crystal & symmetry & functional & result \\
\hline
Sr2Pd4AuGa3 & P-4m2 & r²SCAN & hyperbolic window width 0.00 eV; mean imaginary part of the interband dielectric function from 800 to 2500 nm 37 \\
SrAgCrSe3 & P2_1/m, #11 & r²SCAN + spin-orbit coupling & magnetic anisotropy energy density 0.054 MJ/m³; magnetocrystalline energy 0.046 meV per magnetic atom; spin part of the magnetisation 0.26 T \\